Simulation summary

Crystal	Symmetry	Case	Functional	Remark	Result
Y2Ir4Ge3Si	#115	-	r²SCAN	-	DOS at the Fermi level 0.47 per eV per atom
LaTiO2N	#4	-	r²SCAN shifted to the HSE06 gap	-	calculated excess of the optical onset over the energy gap 0.49 eV; direct absorption onset at α = 10 μm⁻¹ 3.08 eV; direct absorption coefficient at 589 nm 0.00 per μm; limiting efficiency of a 0.5-micrometre-thick solar cell based on the direct absorption spectrum 5.0 %
Na4IrO4	C2/m	-	HSE	-	max. atomic spin moment ms 1.437 μB
rocksaline MgMoN2(0001) with a C15 YRh2(111) overlayer	-	-	r²SCAN+rVV10	-	shortest interatomic distance across the interface 2.21 Å; interface dipole barrier -0.628 eV
MgCr4S8	F-43m	-	r²SCAN	-	calculated energy gap Eg in the insulating spin channel 1.61 eV
Mg2ZnO3	#139	+1% equibiaxial strain in (100), other strain components zero	DFT-LDA	-	electron band mass 0.28 m_e
NaSr2YSe4	P2/m	-	r²SCAN+rVV10 shifted to the HSE06 gap	-	refractive index at 589 nm at 44° to the c axis 2.39; refractive index nb at 589 nm 2.43; refractive index at 589 nm for light polarized at 25° to a 2.50
amorphous Si53Ca23B16Y8 oxynitride with 39% N	-	-	r²SCAN+rVV10	a learned potential made the glass	vibrational specific heat (harmonic, T = 100 K) 0.248 J g⁻¹ K⁻¹; vibrational specific heat (harmonic, T = 150 K) 0.390 J g⁻¹ K⁻¹; vibrational specific heat (harmonic, T = 200 K) 0.507 J g⁻¹ K⁻¹; vibrational specific heat (harmonic, T = 250 K) 0.605 J g⁻¹ K⁻¹; vibrational specific heat (harmonic, T = 300 K) 0.685 J g⁻¹ K⁻¹; vibrational specific heat (harmonic, T = 400 K) 0.803 J g⁻¹ K⁻¹